Simulation summary

Crystal & Space group & Method & Cell volume (20 atoms) [Å³] \\
\hline
Cs2CaSe2 & Ibam & PET-OMAD-S (machine-learned potential) & 810.2 \\